Task: estimate the HSE result for MgCo2O4 (Fd-3m) (temperature: 300).
Answer: κ_L along c at 300 K (HSE06, phonon BTE) 73.20 W/m-K

Task: estimate the r²SCAN+rVV10 result for BaUCuAs₃ (No. 63).
Answer: mean Ba Bader volume 27.1 Å³, mean U Bader volume 20.0 Å³, mean Cu Bader volume 14.6 Å³ and mean As Bader volume 29.2 Å³

Task: estimate the r²SCAN result for BiAs₃Se₆ (010) (No. 11) (slab thickness = 7.7 Å).
Answer: conduction band minimum below the vacuum level 4.61 eV

Q: What does r²SCAN give for La2ScSnO (P4/mmm)?
A: The bulk elastic modulus is 70 GPa.

Task: estimate the r²SCAN+rVV10 result for AgZn₃GaS₅ (No. 1).
Answer: dominant facet family's share of the equilibrium crystal shape (ECS) area 20 %

Q: What does r²SCAN give for Y5Cu2Ga (I4/mcm)?
A: The N(E_F) is 1.17 per eV per atom.

Q: What does r²SCAN+rVV10 give for Sr₂AlGeP (No. 11) (600 K)?
A: The median phonon MFP for thermal transport is 11 nm, the median group speed of heat-conducting phonon modes is 2.2 km/s and the median phonon lifetime (heat-carrying modes) is 4.5 ps.

Task: estimate the r²SCAN+rVV10 result for Ge2SiS4 (P21/c).
Answer: first-neighbor distance r(Si–S) 2.10 Å and first-neighbor distance r(Ge–S) 2.37 Å

Task: estimate the HSE result for BaCuRuO5 (P-1).
Answer: computed band-gap energy 0.96 eV

Task: estimate the r²SCAN result for La₄Sn₂O (No. 139) (remark: metallic, and in good metals electrons carry most of the heat).
Answer: K/G 2.05, longitudinal wave velocity 4.01 km/s, shear wave velocity 2.18 km/s, mean acoustic wave velocity 2.43 km/s, Debye temperature T_D 233 K and theoretical minimum κ_L 0.48 W/m-K

Task: estimate the r²SCAN+rVV10 result for 1L-MoSeTe/1L-BiClTe.
Answer: E_bind 13.98 meV/Å² and interlayer distance d 3.829 Å

Task: estimate the BEEF-vdW result for the (110) surface of ε-Ti2N (P42/mnm) (10.4 Å film).
Answer: workfunction 3.71 eV

Task: estimate the a dielectric-dependent hybrid + spin-orbit coupling result for a β-(AlₓGa₁₋ₓ)₂O₃ (x = 0.375)/β-(AlₓGa₁₋ₓ)₂O₃ (x = 0.75) heterostructure, pseudomorphic on β-Al₀.₇₅Ga₁.₂₅O₃(2̄01) (remark: this method failed a lab check: barrier for holes).
Answer: VBO (β-Al₀.₇₅Ga₁.₂₅O₃ − β-Al₁.₅Ga₀.₅O₃) 0.261 eV

Q: What does r²SCAN give for Sr3HfRuO7 (I4mm)?
A: The EFG V_zz (Hf) is 20.4 ×10²¹ V/m², the η_Q(Hf) is 0.01, the absolute value of eQV_zz/h at the hafnium nucleus is 1663 MHz, the highest pure quadrupole resonance frequency of hafnium is 356 MHz, the EFG V_zz (Ru) is -8.08 ×10²¹ V/m² and the η_Q(Ru) is 0.00.

Task: estimate the r²SCAN result for NaSbF6 (Fm-3m).
Answer: 5s orbital population per Sb atom (occupied states) 0.6, VBM-referenced center of mass of the occupied Sb 5s partial DOS -6.51 eV, 5p orbital population per Sb atom (occupied states) 0.8, VBM-referenced center of mass of the occupied Sb 5p partial DOS -3.40 eV, 2p orbital population per F atom (occupied states) 5.6 and VBM-referenced center of mass of the occupied F 2p partial DOS -1.22 eV

Q: What does r²SCAN give for CaPt₂GeSi (No. 129)?
A: The first-neighbor distance r(Pt–Si) is 2.43 Å, the first-neighbor distance r(Pt–Ge) is 2.49 Å and the first-neighbor distance r(Ca–Ge) is 3.22 Å.